Computed values

Crystal; Space group; Functional; Unit cell volume (hexagonal axes) [Å³]; Number of atoms in the cell
Ta2LiKO6; R3, rhombohedral; PBE; 387.3; 30